Simulation summary

When Bi2ZrS5 (Cmcm) is calculated with r²SCAN+rVV10, the hole mass (along a) is 0.38 m_e, the hole mass (along c) is 0.66 m_e and the hole mass (along b) is 4.0 m_e.

When ZnCuSrSi₂ (I4̄m2) is calculated with r²SCAN, the shear modulus is 62.1 GPa, the Young's modulus is 149 GPa, the Poisson ratio is 0.20, the density is 5.04 g/cm³, the hydrostatic bulk modulus is 82.4 GPa and the universal anisotropy index is 0.15.